DFT results

compound, space group, functional, result
YSi, Cmcm, r²SCAN, elastic constant (C44) 76.5 GPa; elastic constant (C55) 85.6 GPa; elastic constant (C66) 68.6 GPa
AgBi2F8, C2/m, r²SCAN, elastic constant (C11) 73.6 GPa; elastic constant (C12) 56.7 GPa; elastic constant (C13) 44.1 GPa; elastic constant (C22) 188 GPa; elastic constant (C23) 82.6 GPa; elastic constant (C33) 81.4 GPa
YRh7, Fm-3m, r²SCAN, elastic constant (C11) 337 GPa; elastic constant (C12) 168 GPa; elastic constant (C44) 154 GPa
V2PdC, P63/mmc, r²SCAN, elastic constant (C11) 382 GPa; elastic constant (C12) 148 GPa; elastic constant (C13) 137 GPa; elastic constant (C33) 398 GPa; elastic constant (C44) 73.6 GPa